Calculated properties

chalcopyrite CuAlSe₂ (I4̄2d), (110) surface | r2SCAN+rVV10 | surface electron affinity Eea calculated with a semilocal XC functional: 3.81 eV | surface ionization potential (semilocal DFT): 5.34 eV
PbSb2O6-type CaSb₂O₆, (0001) surface | r2SCAN+rVV10 | surface electron affinity Eea calculated with a semilocal XC functional: 2.28 eV | surface ionization potential (semilocal DFT): 5.90 eV